Al2Ag2STe2Se in C2, No. 5; PET-OMAD-S (machine-learned potential); bulk modulus K: 41 GPa
Ba4SeSH4 in Cmmm; GGA-PBEsol; bulk modulus K: 39 GPa
Pt3PdY2Si4 in P-4m2, No. 115; r2SCAN meta-GGA; bulk modulus K: 163 GPa
Y3PdCd2 in P4/mmm; PET-OMat-S (machine-learned potential); bulk modulus K: 65 GPa
GaIn3Ba3 in C2/m, No. 12; r2SCAN meta-GGA; bulk modulus K: 27 GPa
Sn3Mn2O8 in P6_3mc, No. 186; r2SCAN+U; bulk modulus K: 129 GPa
C13H18BrNO2 in P-1, No. 2; r2SCAN+rVV10; bulk modulus K: 13 GPa
Pd2Ti2GeSi in R3m, No. 160; SevenNet-l3i5 (machine-learned potential); bulk modulus K: 138 GPa